Sb2OSe2 in Cmc21 by r2SCAN => unit-cell volume (Z = 4) 478.6 Å³
Ti3C2N in P-3m1 by OFR2 => unit-cell volume (Z = 1) 59.11 Å³, volume per atom 9.852 Å³
Pt4SrP6 in C2/c by r2SCAN => unit-cell volume 764.7 Å³, number of formula units Z 4
PdF4 in Fdd2 by r2SCAN+D3(BJ)-ATM => unit-cell volume (Z = 8) 492.2 Å³
AlScY2N4 in Cm by MACE-MPA-0 (machine-learned potential) => unit-cell volume 204.3 Å³, number of atoms in the cell 16, volume per atom 12.77 Å³
RhLiCs2Br6 in P-3m1 by PBEsol => unit-cell volume (Z = 1) 304.4 Å³, volume per atom 30.44 Å³
δ′-dititanium nitride in I41/amd by LDA => unit-cell volume (Z = 4) 144.5 Å³
Al3InSb4 in Amm2 by r2SCAN => unit-cell volume 493.8 Å³, number of atoms in the cell 16
TiHf2GeO8 in Cm by PBEsol => unit-cell volume (24 atoms) 311.8 Å³
Ga4PAs3 in Amm2 by PET-MAD-S 1.6 (machine-learned potential) => unit-cell volume 354.5 Å³, number of formula units Z 2
CdCu2I4 in Fmm2 by PBEsol => unit-cell volume (28 atoms) 891.1 Å³
InCuBe2Te4 in I-42m by PBEsol => unit-cell volume 411.9 Å³, number of formula units Z 2